monoclinic ZrO2, nearest-neighbor Ta_Zr–V_O pair by PBE0 => metastable transition level ε(-/2-) measured from the VBM 5.57 eV, metastable transition level ε(2-/3-) measured from the VBM 5.57 eV
HfZrO4 (Pc), W on Hf's site next to a vacancy of Zr, an ordered alloy by HSE06 (remark: a level of W_Hf–v_Zr may be missing) => metastable transition level ε(5-/6-) measured from the VBM 5.38 eV, metastable transition level ε(5-/6-) measured down from the CBM 0.21 eV
C-type Y2O3, nearest-neighbor Ge_Y–V_Y pair by r2SCAN (remark: the host may rearrange around Ge_Y–v_Y(0)) => metastable acceptor ionization energy (0/-) 1.04 eV
monoclinic HfO2, nearest-neighbor Sn_Hf–F_i pair by HSE06 (remark: Sn_Hf–F_i can rearrange into a lower defect) => metastable transition level ε(-/2-) measured from the VBM 4.80 eV, metastable transition level ε(-/2-) measured down from the CBM 0.88 eV, metastable transition level ε(2-/3-) measured from the VBM 4.21 eV, metastable transition level ε(2-/3-) measured down from the CBM 1.48 eV
ZrSiO4 (I41/amd, #141), nearest-neighbor Al_Si–La_Zr pair by HSE06 (remark: the host may rearrange around Al_Si–La_Zr(+1)) => metastable transition level ε(+/0) measured from the VBM 0.69 eV, metastable donor ionization energy (+/0) 5.76 eV
4H-SiC (P63mc), C on Si's site next to interstitial F by r2SCAN (remark: the host may rearrange around C_Si–F_i(+1); the host may rearrange around C_Si–F_i(0); C_Si–F_i can rearrange into a lower defect) => metastable transition level ε(+/0) measured from the VBM 1.44 eV
InGaZnO4 (P2/m, #10), nearest-neighbor Li_Zn–V_In pair, ordered alloy by HSE06 (remark: the host may rearrange around Li_Zn–v_In(-1); Li_Zn–v_In can rearrange into a lower defect) => metastable transition level ε(-/2-) measured from the VBM 2.03 eV, metastable transition level ε(-/2-) measured down from the CBM 0.95 eV
θ-Al2O3 (C2/m, #12), point defect V_O by PBE0 => metastable transition level ε(2+/+) measured from the VBM 4.01 eV, metastable transition level ε(+/0) measured from the VBM 3.38 eV